Simulation summary

Cs2PuB2O7 (space group No. 15) by DFT-r2SCAN → E above hull 0.0 meV/atom, cohesion energy 5.67 eV atom⁻¹, volumetric mass density 5.13 g/cm³, heat of formation with spin-orbit effects included -2.625 eV atom⁻¹
Rb2InMoF6 (space group Fm-3m) by r²SCAN+U → E above hull 78 meV/atom, volumetric mass density 4.19 g/cm³
HfP2O7 (space group P-1) by DFT-r2SCAN → E above hull 17 meV/atom, cohesion energy 6.17 eV atom⁻¹, volumetric mass density 4.02 g/cm³, heat of formation with spin-orbit effects included -2.867 eV atom⁻¹; vs measured: HfP2O7 (Pa-3): density = 4.278 g/cm³ (X-ray)
Rb4YI7 (space group No. 12) by r²SCAN+rVV10 → E above hull 77 meV/atom, cohesion energy 3.12 eV atom⁻¹, volumetric mass density 3.57 g/cm³, heat of formation with spin-orbit effects included -1.614 eV atom⁻¹
NASICON-type KSn2(PO4)3 by DFT-r2SCAN → E above hull 0.0 meV/atom, cohesion energy 5.16 eV atom⁻¹, volumetric mass density 3.90 g/cm³, heat of formation with spin-orbit effects included -2.290 eV atom⁻¹; vs measured: density = 3.9443 g/cm³ (NASICON type, single crystal, 298 K, X-ray density, single-crystal X-ray diffraction)
C6H7IN2S (space group No. 2) by r²SCAN+rVV10 → E above hull 190 meV/atom, cohesion energy 4.60 eV atom⁻¹, volumetric mass density 2.16 g/cm³, heat of formation with spin-orbit effects included -0.080 eV atom⁻¹
C12H16N2 (space group No. 14) by r²SCAN+rVV10 → E above hull 220 meV/atom, cohesion energy 4.63 eV atom⁻¹, volumetric mass density 1.20 g/cm³
RbTlCdSe2 (space group C2/m) by r²SCAN+rVV10 → E above hull 29 meV/atom, cohesion energy 2.83 eV atom⁻¹, volumetric mass density 5.73 g/cm³, heat of formation with spin-orbit effects included -0.831 eV atom⁻¹